Computed values

formula	space group	theory	result
GaInSe3	Cc	PET-OMat-S (machine-learned potential)	cell volume V (20 atoms) 577.6 Å³
CaPd2Zn4	P42/mnm	r2SCAN	volume of the conventional unit cell (Z = 2) 235.2 Å³